Within r2SCAN shifted to the HSE06 gap + SOC, K2UO2I4 in C2/m, #12 is found to have a theoretical absorption edge offset above Eg of 0.06 eV, a direct absorption edge (α = 10 μm⁻¹) of 3.15 eV, a linear absorption coefficient (direct transitions, 589 nm) of 0.00 per μm and a maximum theoretical PV efficiency for a 0.5-micrometer-thick absorber (direct absorption only) of 15.3 %. Within r2SCAN+rVV10 shifted to the HSE06 gap, HgIn2TeS3 in P1 is found to have a theoretical absorption edge offset above Eg of 0.12 eV, a direct absorption edge (α = 10 μm⁻¹) of 2.80 eV, a linear absorption coefficient (direct transitions, 589 nm) of 3.8 per μm and a maximum theoretical PV efficiency for a 0.5-micrometer-thick absorber (direct absorption only) of 25.6 %. Within r2SCAN+U shifted to the HSE06 gap, LaTi4(PO4)6 in P1, #1 is found to have a theoretical absorption edge offset above Eg of 0.07 eV, a direct absorption edge (α = 10 μm⁻¹) of 4.58 eV, a linear absorption coefficient (direct transitions, 589 nm) of 0.11 per μm and a maximum theoretical PV efficiency for a 0.5-micrometer-thick absorber (direct absorption only) of 13.3 %. Tl2BiInBr6 in R3, #146 was studied in r2SCAN shifted to the HSE06 gap + SOC, where its theoretical absorption edge offset above Eg equals 0.03 eV, its direct absorption edge (α = 10 μm⁻¹) equals 2.14 eV, its linear absorption coefficient (direct transitions, 589 nm) equals 8.4 per μm and its maximum theoretical PV efficiency for a 0.5-micrometer-thick absorber (direct absorption only) equals 28.0 %. Within r2SCAN shifted to the HSE06 gap, Cs2MgMnH6 in P-3m1, #164 is found to have a theoretical absorption edge offset above Eg of 0.56 eV, a direct absorption edge (α = 10 μm⁻¹) of 3.34 eV, a linear absorption coefficient (direct transitions, 589 nm) of 0.00 per μm and a maximum theoretical PV efficiency for a 0.5-micrometer-thick absorber (direct absorption only) of 3.9 %. Within r2SCAN+rVV10 shifted to the HSE06 gap, GdCl2 in R3m, #160 is found to have a theoretical absorption edge offset above Eg of 0.50 eV, a direct absorption edge (α = 10 μm⁻¹) of 2.19 eV, a linear absorption coefficient (direct transitions, 589 nm) of 6.6 per μm and a maximum theoretical PV efficiency for a 0.5-micrometer-thick absorber (direct absorption only) of 18.0 %. Within r2SCAN shifted to the HSE06 gap, BaAgCuF6 in P312 is found to have a theoretical absorption edge offset above Eg of 0.04 eV, a direct absorption edge (α = 10 μm⁻¹) of 1.53 eV and a linear absorption coefficient (direct transitions, 589 nm) of 0.00 per μm. Ba4SnTe5 in I4/mmm, #139 was studied in r2SCAN+rVV10 shifted to the HSE06 gap, where its theoretical absorption edge offset above Eg equals 0.00 eV, its direct absorption edge (α = 10 μm⁻¹) equals 1.74 eV, its linear absorption coefficient (direct transitions, 589 nm) equals 30 per μm and its maximum theoretical PV efficiency for a 0.5-micrometer-thick absorber (direct absorption only) equals 32.3 %. Within r2SCAN+rVV10 shifted to the HSE06 gap, RuMo2Te4 in P1, #1 is found to have a theoretical absorption edge offset above Eg of 0.17 eV, a direct absorption edge (α = 10 μm⁻¹) of 0.93 eV, a linear absorption coefficient (direct transitions, 589 nm) of 34 per μm and a maximum theoretical PV efficiency for a 0.5-micrometer-thick absorber (direct absorption only) of 14.9 %. SrAg(SeO3)2 in C2/c was studied in r2SCAN shifted to the HSE06 gap, where its theoretical absorption edge offset above Eg equals 0.04 eV, its direct absorption edge (α = 10 μm⁻¹) equals 2.28 eV, its linear absorption coefficient (direct transitions, 589 nm) equals 0.00 per μm and its maximum theoretical PV efficiency for a 0.5-micrometer-thick absorber (direct absorption only) equals 7.8 %. Within r2SCAN shifted to the HSE06 gap, K2BiUO6 in P4/m is found to have a theoretical absorption edge offset above Eg of 0.22 eV, a direct absorption edge (α = 10 μm⁻¹) of 3.33 eV, a linear absorption coefficient (direct transitions, 589 nm) of 0.83 per μm and a maximum theoretical PV efficiency for a 0.5-micrometer-thick absorber (direct absorption only) of 11.8 %. Within r2SCAN shifted to the HSE06 gap, PbPtCrO6 in P-31c, #163 is found to have a theoretical absorption edge offset above Eg of 0.04 eV, a direct absorption edge (α = 10 μm⁻¹) of 1.62 eV, a linear absorption coefficient (direct transitions, 589 nm) of 30 per μm and a maximum theoretical PV efficiency for a 0.5-micrometer-thick absorber (direct absorption only) of 31.7 %. Ag7NbS6 in Pc, #7 was studied in r2SCAN shifted to the HSE06 gap, where its theoretical absorption edge offset above Eg equals 0.39 eV, its direct absorption edge (α = 10 μm⁻¹) equals 2.51 eV, its linear absorption coefficient (direct transitions, 589 nm) equals 0.78 per μm and its maximum theoretical PV efficiency for a 0.5-micrometer-thick absorber (direct absorption only) equals 18.8 %. Within r2SCAN+U shifted to the HSE06 gap, Cu2Mn3V(PO4)6 in P1, #1 is found to have a theoretical absorption edge offset above Eg of 0.05 eV, a direct absorption edge (α = 10 μm⁻¹) of 3.10 eV, a linear absorption coefficient (direct transitions, 589 nm) of 0.00 per μm and a maximum theoretical PV efficiency for a 0.5-micrometer-thick absorber (direct absorption only) of 12.6 %. Rb4AgCl6 in P4/mnc, #128 was studied in r2SCAN+rVV10 shifted to the HSE06 gap, where its theoretical absorption edge offset above Eg equals 0.11 eV, its direct absorption edge (α = 10 μm⁻¹) equals 2.28 eV, its linear absorption coefficient (direct transitions, 589 nm) equals 1.2 per μm and its maximum theoretical PV efficiency for a 0.5-micrometer-thick absorber (direct absorption only) equals 22.6 %. C13H12N4O2 in P2_1/m, #11 was studied in r2SCAN+rVV10 shifted to the HSE06 gap, where its theoretical absorption edge offset above Eg equals 0.00 eV, its direct absorption edge (α = 10 μm⁻¹) equals 3.06 eV, its linear absorption coefficient (direct transitions, 589 nm) equals 0.00 per μm and its maximum theoretical PV efficiency for a 0.5-micrometer-thick absorber (direct absorption only) equals 14.0 %. Within r2SCAN+rVV10 shifted to the HSE06 gap, SrYAgSe3 in Cmcm, #63 is found to have a theoretical absorption edge offset above Eg of 0.34 eV, a direct absorption edge (α = 10 μm⁻¹) of 3.41 eV, a linear absorption coefficient (direct transitions, 589 nm) of 0.00 per μm and a maximum theoretical PV efficiency for a 0.5-micrometer-thick absorber (direct absorption only) of 9.7 %. Within r2SCAN+rVV10 shifted to the HSE06 gap, C18H16N2O4 in P-1, #2 is found to have a theoretical absorption edge offset above Eg of 0.11 eV, a direct absorption edge (α = 10 μm⁻¹) of 3.53 eV, a linear absorption coefficient (direct transitions, 589 nm) of 0.00 per μm and a maximum theoretical PV efficiency for a 0.5-micrometer-thick absorber (direct absorption only) of 1.2 %. LaYCu2O2S2 in P4mm, #99 was studied in r2SCAN shifted to the HSE06 gap, where its theoretical absorption edge offset above Eg equals 0.07 eV, its direct absorption edge (α = 10 μm⁻¹) equals 3.60 eV, its linear absorption coefficient (direct transitions, 589 nm) equals 0.00 per μm and its maximum theoretical PV efficiency for a 0.5-micrometer-thick absorber (direct absorption only) equals 8.1 %. Within r2SCAN+rVV10 shifted to the HSE06 gap, Rb2PuI4Cl2 in P-1, #2 is found to have a theoretical absorption edge offset above Eg of 0.24 eV, a linear absorption coefficient (direct transitions, 589 nm) of 7.0 per μm and a maximum theoretical PV efficiency for a 0.5-micrometer-thick absorber (direct absorption only) of 24.5 %. KSmPdO3 in C2/m, #12 was studied in r2SCAN shifted to the HSE06 gap (remark: 4f levels left out), where its theoretical absorption edge offset above Eg equals 0.61 eV, its direct absorption edge (α = 10 μm⁻¹) equals 3.55 eV, its linear absorption coefficient (direct transitions, 589 nm) equals 0.00 per μm and its maximum theoretical PV efficiency for a 0.5-micrometer-thick absorber (direct absorption only) equals 3.5 %. K2OsBr6 in C2/m, #12 was studied in r2SCAN+rVV10 shifted to the HSE06 gap, where its theoretical absorption edge offset above Eg equals 1.10 eV, its direct absorption edge (α = 10 μm⁻¹) equals 2.56 eV, its linear absorption coefficient (direct transitions, 589 nm) equals 0.51 per μm and its maximum theoretical PV efficiency for a 0.5-micrometer-thick absorber (direct absorption only) equals 12.0 %. Within r2SCAN shifted to the HSE06 gap, Cu3In2GaSe6 in C2, #5 is found to have a theoretical absorption edge offset above Eg of 0.03 eV, a direct absorption edge (α = 10 μm⁻¹) of 2.17 eV, a linear absorption coefficient (direct transitions, 589 nm) of 9.4 per μm and a maximum theoretical PV efficiency for a 0.5-micrometer-thick absorber (direct absorption only) of 30.0 %. Within r2SCAN shifted to the HSE06 gap, La2BiO5 in C2 is found to have a theoretical absorption edge offset above Eg of 0.56 eV, a direct absorption edge (α = 10 μm⁻¹) of 2.89 eV, a linear absorption coefficient (direct transitions, 589 nm) of 0.00 per μm and a maximum theoretical PV efficiency for a 0.5-micrometer-thick absorber (direct absorption only) of 8.6 %. CsAg2SnCl8 in P-1 was studied in r2SCAN+rVV10 shifted to the HSE06 gap, where its theoretical absorption edge offset above Eg equals 0.00 eV, its direct absorption edge (α = 10 μm⁻¹) equals 0.76 eV and its maximum theoretical PV efficiency for a 0.5-micrometer-thick absorber (direct absorption only) equals 23.7 %. Within r2SCAN shifted to the HSE06 gap, La2Bi4O9 in C2, #5 is found to have a theoretical absorption edge offset above Eg of 0.39 eV, a direct absorption edge (α = 10 μm⁻¹) of 3.65 eV, a linear absorption coefficient (direct transitions, 589 nm) of 0.00 per μm and a maximum theoretical PV efficiency for a 0.5-micrometer-thick absorber (direct absorption only) of 6.7 %. HgSb2Se2Cl2 in C2/m, #12 was studied in r2SCAN+rVV10 shifted to the HSE06 gap, where its theoretical absorption edge offset above Eg equals 0.12 eV, its direct absorption edge (α = 10 μm⁻¹) equals 1.77 eV, its linear absorption coefficient (direct transitions, 589 nm) equals 20 per μm and its maximum theoretical PV efficiency for a 0.5-micrometer-thick absorber (direct absorption only) equals 28.6 %. CsSm2Ag3Te5 in Cmcm, #63 was studied in r2SCAN+rVV10 shifted to the HSE06 gap (remark: 4f levels left out), where its theoretical absorption edge offset above Eg equals 0.48 eV, its direct absorption edge (α = 10 μm⁻¹) equals 2.45 eV, its linear absorption coefficient (direct transitions, 589 nm) equals 2.7 per μm and its maximum theoretical PV efficiency for a 0.5-micrometer-thick absorber (direct absorption only) equals 16.6 %. BaCe2ZnS5 in I4/mcm was studied in r2SCAN shifted to the HSE06 gap, where its theoretical absorption edge offset above Eg equals 0.08 eV, its direct absorption edge (α = 10 μm⁻¹) equals 4.04 eV, its linear absorption coefficient (direct transitions, 589 nm) equals 0.00 per μm and its maximum theoretical PV efficiency for a 0.5-micrometer-thick absorber (direct absorption only) equals 14.9 %. Within r2SCAN+rVV10 shifted to the HSE06 gap, Ba2CaSe3 in Fddd is found to have a theoretical absorption edge offset above Eg of 0.32 eV, a direct absorption edge (α = 10 μm⁻¹) of 3.36 eV, a linear absorption coefficient (direct transitions, 589 nm) of 0.00 per μm and a maximum theoretical PV efficiency for a 0.5-micrometer-thick absorber (direct absorption only) of 3.5 %. Dy2CF2 in P-3m1, #164 was studied in r2SCAN shifted to the HSE06 gap (remark: 4f levels left out), where its theoretical absorption edge offset above Eg equals 0.18 eV, its direct absorption edge (α = 10 μm⁻¹) equals 2.19 eV, its linear absorption coefficient (direct transitions, 589 nm) equals 6.5 per μm and its maximum theoretical PV efficiency for a 0.5-micrometer-thick absorber (direct absorption only) equals 19.4 %. Within r2SCAN shifted to the HSE06 gap, Tl2CuAsO4 in P2_1/c, #14 is found to have a theoretical absorption edge offset above Eg of 0.15 eV, a direct absorption edge (α = 10 μm⁻¹) of 3.71 eV, a linear absorption coefficient (direct transitions, 589 nm) of 0.00 per μm and a maximum theoretical PV efficiency for a 0.5-micrometer-thick absorber (direct absorption only) of 9.7 %.